DFT results

Compound, Symmetry, Functional, Result
TiNbB₂, Cmcm, r2SCAN, volume of the unit cell (Z = 4) 182.7 Å³; volume per atom 11.42 Å³
LaAgRuO₄, P1̄, r2SCAN, cell volume 210.3 Å³; number of atoms in the cell 14
AlBAs₂, P4̄m2, PET-OMat-S (machine-learned potential), volume of the conventional unit cell 147.8 Å³; number of atoms in the cell 8
K₆TcP₄, P6₃mc, r2SCAN+rVV10, unit cell volume (22 atoms) 675.2 Å³
FePdNi, Imm2, MACE-MPA-0 (machine-learned potential), volume of the conventional unit cell 78.20 Å³; number of formula units Z 2
AlB₄Sb₃P₂, Fmm2, r2SCAN+rVV10, conventional cell volume 802.4 Å³; number of formula units Z 4
Ba4Al4Si3As, P-6m2, r2SCAN+rVV10, unit cell volume 328.8 Å³; number of atoms in the cell 12
HfCuAl₅, P4/mmm, r2SCAN-L, unit cell volume (Z = 1) 114.3 Å³; volume per atom 16.32 Å³
ethanedinitrile, Pbca, r2SCAN+rVV10, unit cell volume (Z = 4) 255.2 Å³
YBiO₂I₂, P4mm, MACE-MPA-0+D3(BJ) (machine-learned potential), volume of the unit cell (Z = 1) 143.9 Å³; volume per atom 23.99 Å³
PbSi3Ge4, P-43m, AM05, cell volume V 190.8 Å³; number of atoms in the cell 8
Mg4Zn3CdSe8, C2, PET-MAD-S 1.6 (machine-learned potential), unit cell volume 806.6 Å³; number of atoms in the cell 32